Computed values

formula  functional  remark  calculated bandgap with tail states [eV]
amorphous Si74Sc26 oxynitride with 27% N  DFT-HSE06  a learned potential made the glass  4.402